DFT results

AgTaO3/La0.5Y0.5Al0.5Sc0.5O3 heterojunction, pseudomorphic on AgTaO3(001); a dielectric-dependent hybrid with spin–orbit coupling; VBO (AgTaO3 relative to La0.5Y0.5Al0.5Sc0.5O3): 0.688 eV; calculated E_g(AgTaO3): 3.324 eV; calculated E_g(La0.5Y0.5Al0.5Sc0.5O3): 6.624 eV